DFT results

trigonal intermetallic Li3AcBi2 [P-3m1, trigonal]; SevenNet-l3i5 (machine-learned potential) (remark: without LO-TO splitting); top zone-centre optical mode 336 1/cm